Simulation summary

We ran DFT-r2SCAN on SmCo2Al8 (space group Pbam) and found that its states at the Fermi level per eV per atom of its element (Sm 5d) is 0.60, its states at the Fermi level per eV per atom of its element (Co 3d) is 0.64 and its states at the Fermi level per eV per atom of its element (Al 3p) is 0.18.
When Al3Mg3Sc2 (space group P-6m2) is calculated with DFT-r2SCAN, the states at the Fermi level per eV per atom of its element (Sc 3d) is 1.05 and the states at the Fermi level per eV per atom of its element (Al 3p) is 0.33.
We ran r2SCAN+rVV10 on K8PbTe6 (space group I-42m) and found that its states at the Fermi level per eV per atom of its element (Pb 6s) is 0.33, its states at the Fermi level per eV per atom of its element (Pb 6p) is 0.015, its states at the Fermi level per eV per atom of its element (Te 5s) is 0.007 and its states at the Fermi level per eV per atom of its element (Te 5p) is 0.48.
When Zn5Pd3La2 (space group Ibam) is calculated with DFT-r2SCAN, the states at the Fermi level per eV per atom of its element (La 5d) is 0.86, the states at the Fermi level per eV per atom of its element (La 4f) is 0.11, the states at the Fermi level per eV per atom of its element (Pd 4d) is 0.13 and the states at the Fermi level per eV per atom of its element (Zn 3d) is 0.007.
When ThLa2 (space group I4/mmm) is calculated with DFT-r2SCAN, the states at the Fermi level per eV per atom of its element (La 5d) is 0.79, the states at the Fermi level per eV per atom of its element (La 4f) is 0.087, the states at the Fermi level per eV per atom of its element (Th 6d) is 0.55 and the states at the Fermi level per eV per atom of its element (Th 5f) is 0.25.
We ran DFT-r2SCAN on Zn5Cu4Sr2 (space group C2/m) and found that its states at the Fermi level per eV per atom of its element (Sr 4d) is 0.69, its states at the Fermi level per eV per atom of its element (Cu 3d) is 0.076 and its states at the Fermi level per eV per atom of its element (Zn 3d) is 0.007.
When AuCu4Sr2Ge3 (space group P-4m2) is calculated with DFT-r2SCAN, the states at the Fermi level per eV per atom of its element (Sr 4d) is 0.37, the states at the Fermi level per eV per atom of its element (Cu 3d) is 0.14, the states at the Fermi level per eV per atom of its element (Au 5d) is 0.097, the states at the Fermi level per eV per atom of its element (Ge 4s) is 0.031 and the states at the Fermi level per eV per atom of its element (Ge 4p) is 0.59.
We ran DFT-r2SCAN on Zn3La4Ge (space group P4/mmm) and found that its states at the Fermi level per eV per atom of its element (La 5d) is 1.26, its states at the Fermi level per eV per atom of its element (La 4f) is 0.14, its states at the Fermi level per eV per atom of its element (Zn 3d) is 0.016, its states at the Fermi level per eV per atom of its element (Ge 4s) is 0.036 and its states at the Fermi level per eV per atom of its element (Ge 4p) is 0.50.